DFT results

Task: estimate the r2SCAN+rVV10 result for BiInS2 (C2/m).
Answer: DOS at EF with SOC 0.06 per eV per atom

Q: What does r2SCAN give for TiTaFe2 (Fm-3m)?
A: The Drude plasma energy ħΩ_p is 4.72 eV, the √⟨v_F²⟩ is 4.74 ×10⁵ m/s, the ρ0λ product is 10.7 ×10⁻¹⁶ Ω m² and the degree of spin polarization of the current is 67 %.